Computed values

[r2SCAN] (100) GaIr2OsMn4 surface [#25]: surface energy = 2.1 J/m2
[DD-RSH-CAM] MgZnSe2 [Pmc21], Li on Zn's site (remark: further charges may be stable): transition level above valence band (+1/0) = 0.59 eV, transition level below conduction band (+1/0) = 3.21 eV, transition level above valence band (0/-1) = 0.61 eV, transition level below conduction band (0/-1) = 3.19 eV
[r2SCAN] Fe4LaGe6 [#121]: mean Bader basin volume (La) = 19.9 Å³, mean Bader basin volume (Fe) = 12.1 Å³, mean Bader basin volume (Ge) = 18.1 Å³
[r²SCAN+rVV10] YScTe [P4/nmm]: magnetic moment = 0.0 μB/atom
[PET-MAD-S 1.6 (machine-learned potential)] (100) Ir2Si surface [#62], d_slab = 7.9 Å: surface energy = 2.5 J/m2
[r2SCAN] Ag3Cu2Sr [#191]: elastic constant (C11) = 110 GPa, elastic constant (C12) = 57.2 GPa, elastic constant (C13) = 61.8 GPa, elastic constant (C33) = 133 GPa, elastic constant (C44) = 31.4 GPa
[r²SCAN+rVV10] SnCs6O [#12]: barrier to sliding = 1.24 meV/Å², barrier to sliding, at the harder gap if there are two = 1.24 meV/Å²
[r2SCAN] (110) AlGaNiO4 surface [#74]: surface energy = 1.7 J/m2
[r2SCAN] AlCu3Pt4 [#139]: states at Fermi level with spin-orbit coupling = 0.38 per eV per atom, cohesive energy with spin-orbit coupling = 4.94 eV/atom
[r²SCAN+rVV10] As0.28Se0.28Ge0.26Te0.18 glass (remark: a learned potential made the glass): harmonic heat capacity (500 K) = 0.288 J/(g K), harmonic heat capacity (600 K) = 0.290 J/(g K)
[HSE06 with spin-orbit coupling where it matters, at 300 K] ordered In0.875Al0.125Sb [#216]: density-of-states mass of the holes in HSE06 = 0.52 mₑ
[r2SCAN] Mg2IrCu [P4/mmm]: plasma frequency = 6.25 eV, rms Fermi velocity = 8.50 ×10⁵ m/s, resistivity times mean free path = 11.1 ×10⁻¹⁶ Ω m², lowest plasma frequency = 3.67 eV, highest plasma frequency = 7.20 eV, resistivity times mean free path along best axis = 8.43 ×10⁻¹⁶ Ω m²
[r2SCAN] Ni4Mg2La3 [#12]: shear modulus = 15.2 GPa, Young's modulus = 41.8 GPa, Poisson ratio = 0.38, density = 6.08 g/cm³, hydrostatic bulk modulus = 52.2 GPa, universal anisotropy index = 3.7
[r2SCAN] AuMg3Sr [#11]: states at the Fermi level = 0.52 per eV per atom
[r²SCAN+rVV10] Sn2TeSe6 [#12]: volume = 27 Å³/atom
[r²SCAN+U+rVV10] Co(NO3)2·2H2O [#14]: shear modulus = 18 GPa, Young's modulus = 44 GPa